First-principles data

| compound | symmetry | functional | result |
|---|---|---|---|
| Er8CoGa3 | P63mc | r2SCAN | energy above the hull (EAH) 0.0 meV per atom; density of states at the Fermi level 0.05 per eV per atom; bare Sommerfeld coefficient 1.3 mJ/(mol K²); crystallographic density Dx 9.30 g/cm^3 |
| InCo4Y | F-43m, No. 216 | r2SCAN | energy above the hull (EAH) 115 meV per atom; cohesive energy Ec 4.34 eV atom⁻¹; density of states at the Fermi level 1.15 per eV per atom; bare Sommerfeld coefficient 16.26 mJ/(mol K²); crystallographic density Dx 8.20 g/cm^3 |
| CaYRhPd | F-43m | r2SCAN | energy above the hull (EAH) 75 meV per atom; cohesive energy Ec 4.63 eV atom⁻¹; density of states at the Fermi level 0.32 per eV per atom; bare Sommerfeld coefficient 3.04 mJ/(mol K²); crystallographic density Dx 6.87 g/cm^3 |
| Ga5Ru4Ni | P4/mmm, No. 123 | r2SCAN | energy above the hull (EAH) 29 meV per atom; cohesive energy Ec 4.75 eV atom⁻¹; density of states at the Fermi level 0.72 per eV per atom; bare Sommerfeld coefficient 16.9 mJ/(mol K²); crystallographic density Dx 10.21 g/cm^3 |
| Co4ZrCaP4 | P4/mmm, No. 123 | r2SCAN | energy above the hull (EAH) 26 meV per atom; cohesive energy Ec 4.91 eV atom⁻¹; density of states at the Fermi level 0.31 per eV per atom; bare Sommerfeld coefficient 7.2 mJ/(mol K²); crystallographic density Dx 6.14 g/cm^3 |
| Rh2CeP2 | P4/nmm, No. 129 | r2SCAN | energy above the hull (EAH) 0.0 meV per atom; cohesive energy Ec 5.56 eV atom⁻¹; density of states at the Fermi level 0.59 per eV per atom; bare Sommerfeld coefficient 6.95 mJ/(mol K²); crystallographic density Dx 8.23 g/cm^3 |
| GaRh3CaGe | P-6m2, No. 187 | r2SCAN | energy above the hull (EAH) 4 meV per atom; cohesive energy Ec 4.92 eV atom⁻¹; density of states at the Fermi level 0.46 per eV per atom; bare Sommerfeld coefficient 6.48 mJ/(mol K²); crystallographic density Dx 7.95 g/cm^3 |
| Mg2RhGa6 | P-3m1 | r2SCAN | energy above the hull (EAH) 61 meV per atom; cohesive energy Ec 3.13 eV atom⁻¹; density of states at the Fermi level 0.32 per eV per atom; bare Sommerfeld coefficient 6.84 mJ/(mol K²); crystallographic density Dx 6.14 g/cm^3 |
| AgPt2Ca5 | I4/mcm, No. 140 | r2SCAN | energy above the hull (EAH) 0.0 meV per atom; cohesive energy Ec 3.77 eV atom⁻¹; density of states at the Fermi level 0.63 per eV per atom; bare Sommerfeld coefficient 11.84 mJ/(mol K²); crystallographic density Dx 5.36 g/cm^3; formation energy E_f calculated with spin–orbit coupling (SOC) -0.666 eV atom⁻¹ |
| FeEuOSe | P4/nmm, No. 129 | r2SCAN | energy above the hull (EAH) 51 meV per atom; cohesive energy Ec 4.89 eV atom⁻¹; density of states at the Fermi level 0.90 per eV per atom; bare Sommerfeld coefficient 8.48 mJ/(mol K²); crystallographic density Dx 7.06 g/cm^3 |
| ScFeGa | Amm2 | r2SCAN | energy above the hull (EAH) 37 meV per atom; cohesive energy Ec 4.26 eV atom⁻¹; density of states at the Fermi level 0.39 per eV per atom; bare Sommerfeld coefficient 2.73 mJ/(mol K²); crystallographic density Dx 5.96 g/cm^3 |
| AlFeY2C | P4/mmm, No. 123 | r2SCAN | energy above the hull (EAH) 77 meV per atom; cohesive energy Ec 5.18 eV atom⁻¹; density of states at the Fermi level 0.44 per eV per atom; bare Sommerfeld coefficient 5.15 mJ/(mol K²); crystallographic density Dx 4.82 g/cm^3 |
| Ga4AgMg | P2/m, No. 10 | r2SCAN | energy above the hull (EAH) 108 meV per atom; cohesive energy Ec 2.63 eV atom⁻¹; density of states at the Fermi level 0.31 per eV per atom; bare Sommerfeld coefficient 4.44 mJ/(mol K²); crystallographic density Dx 6.38 g/cm^3 |
| TiIrAu | C2/m | r2SCAN | energy above the hull (EAH) 83 meV per atom; cohesive energy Ec 5.67 eV atom⁻¹; density of states at the Fermi level 0.53 per eV per atom; bare Sommerfeld coefficient 3.78 mJ/(mol K²); crystallographic density Dx 15.28 g/cm^3; formation energy E_f calculated with spin–orbit coupling (SOC) -0.599 eV atom⁻¹ |
| Al3CuPd2La3 | P-62m, No. 189 | r2SCAN | energy above the hull (EAH) 0.0 meV per atom; cohesive energy Ec 4.55 eV atom⁻¹; density of states at the Fermi level 0.54 per eV per atom; bare Sommerfeld coefficient 11.52 mJ/(mol K²); crystallographic density Dx 6.54 g/cm^3 |
| Ga5Co3 | P-4n2, No. 118 | r2SCAN | energy above the hull (EAH) 88 meV per atom; cohesive energy Ec 3.66 eV atom⁻¹; density of states at the Fermi level 0.13 per eV per atom; bare Sommerfeld coefficient 2.32 mJ/(mol K²); crystallographic density Dx 8.20 g/cm^3 |
| Mg3Al | I4/mmm | r2SCAN | energy above the hull (EAH) 34 meV per atom; cohesive energy Ec 2.16 eV atom⁻¹; density of states at the Fermi level 0.38 per eV per atom; bare Sommerfeld coefficient 3.60 mJ/(mol K²); crystallographic density Dx 2.00 g/cm^3 |
| Eu2F5 | C2/c, No. 15 | r2SCAN | energy above the hull (EAH) 23 meV per atom; cohesive energy Ec 5.44 eV atom⁻¹; density of states at the Fermi level 1.51 per eV per atom; bare Sommerfeld coefficient 24.99 mJ/(mol K²); crystallographic density Dx 6.54 g/cm^3 |
| Bi2InZr4 | I-42d, No. 122 | r2SCAN | energy above the hull (EAH) 80 meV per atom; cohesive energy Ec 4.63 eV atom⁻¹; density of states at the Fermi level 0.79 per eV per atom; bare Sommerfeld coefficient 13.09 mJ/(mol K²); crystallographic density Dx 8.84 g/cm^3; formation energy E_f calculated with spin–orbit coupling (SOC) -0.362 eV atom⁻¹ |
| Pd3Mn2 | I4/mmm, No. 139 | r2SCAN | energy above the hull (EAH) 18 meV per atom; cohesive energy Ec 4.23 eV atom⁻¹; density of states at the Fermi level 0.28 per eV per atom; bare Sommerfeld coefficient 3.25 mJ/(mol K²); crystallographic density Dx 9.65 g/cm^3 |
| CsCu2VBr8 | C2/m | r2SCAN+rVV10 | energy above the hull (EAH) 97 meV per atom; cohesive energy Ec 3.03 eV atom⁻¹; density of states at the Fermi level 0.60 per eV per atom; bare Sommerfeld coefficient 16.9 mJ/(mol K²); crystallographic density Dx 4.44 g/cm^3 |
| Sr6RhPd2 | P21/c | r2SCAN | energy above the hull (EAH) 44 meV per atom; cohesive energy Ec 3.05 eV atom⁻¹; density of states at the Fermi level 0.57 per eV per atom; bare Sommerfeld coefficient 12.15 mJ/(mol K²); crystallographic density Dx 4.40 g/cm^3 |
| Sc5Rh6In | Immm | r2SCAN | energy above the hull (EAH) 7 meV per atom; cohesive energy Ec 5.62 eV atom⁻¹; density of states at the Fermi level 0.22 per eV per atom; bare Sommerfeld coefficient 6.2 mJ/(mol K²); crystallographic density Dx 8.05 g/cm^3 |
| Au6Cu5V | Immm, No. 71 | r2SCAN | energy above the hull (EAH) 38 meV per atom; cohesive energy Ec 3.77 eV atom⁻¹; density of states at the Fermi level 0.34 per eV per atom; bare Sommerfeld coefficient 9.7 mJ/(mol K²); crystallographic density Dx 14.42 g/cm^3; formation energy E_f calculated with spin–orbit coupling (SOC) -0.057 eV atom⁻¹ |
| Ni6Ca2SiC | R-3m, No. 166 | r2SCAN | energy above the hull (EAH) 18 meV per atom; cohesive energy Ec 4.74 eV atom⁻¹; density of states at the Fermi level 0.41 per eV per atom; bare Sommerfeld coefficient 9.6 mJ/(mol K²); crystallographic density Dx 5.77 g/cm^3 |
| AgNa2Rb3F9 | C2/m, No. 12 | r2SCAN | energy above the hull (EAH) 22 meV per atom; cohesive energy Ec 3.37 eV atom⁻¹; density of states at the Fermi level 0.58 per eV per atom; bare Sommerfeld coefficient 20.4 mJ/(mol K²); crystallographic density Dx 3.97 g/cm^3 |
| YHfGe4 | Amm2 | r2SCAN | energy above the hull (EAH) 1 meV per atom; cohesive energy Ec 4.92 eV atom⁻¹; density of states at the Fermi level 0.25 per eV per atom; bare Sommerfeld coefficient 3.54 mJ/(mol K²); crystallographic density Dx 7.91 g/cm^3; formation energy E_f calculated with spin–orbit coupling (SOC) -0.582 eV atom⁻¹ |
| In2NbTi | P4/mmm, No. 123 | r2SCAN | energy above the hull (EAH) 33 meV per atom; cohesive energy Ec 4.15 eV atom⁻¹; density of states at the Fermi level 0.49 per eV per atom; bare Sommerfeld coefficient 4.64 mJ/(mol K²); crystallographic density Dx 8.01 g/cm^3 |
| Sr4LaSe5 | I4/mmm | r2SCAN+rVV10 | energy above the hull (EAH) 22 meV per atom; cohesive energy Ec 4.89 eV atom⁻¹; density of states at the Fermi level 0.18 per eV per atom; bare Sommerfeld coefficient 4.3 mJ/(mol K²); crystallographic density Dx 4.94 g/cm^3 |
| CrCe3Rb3Se8 | R-3m, No. 166 | r2SCAN+rVV10 | energy above the hull (EAH) 72 meV per atom; cohesive energy Ec 4.42 eV atom⁻¹; density of states at the Fermi level 0.93 per eV per atom; bare Sommerfeld coefficient 32.7 mJ/(mol K²); crystallographic density Dx 4.64 g/cm^3 |
| Sr7EuIr2O12 | R32 | r2SCAN | energy above the hull (EAH) 3 meV per atom; cohesive energy Ec 5.42 eV atom⁻¹; density of states at the Fermi level 0.37 per eV per atom; bare Sommerfeld coefficient 19.1 mJ/(mol K²); crystallographic density Dx 6.91 g/cm^3; formation energy E_f calculated with spin–orbit coupling (SOC) -2.561 eV atom⁻¹ |
| CrRuIr4 | C2/m | r2SCAN | energy above the hull (EAH) 79 meV per atom; cohesive energy Ec 6.48 eV atom⁻¹; density of states at the Fermi level 0.90 per eV per atom; bare Sommerfeld coefficient 12.78 mJ/(mol K²); crystallographic density Dx 18.41 g/cm^3; formation energy E_f calculated with spin–orbit coupling (SOC) -0.115 eV atom⁻¹ |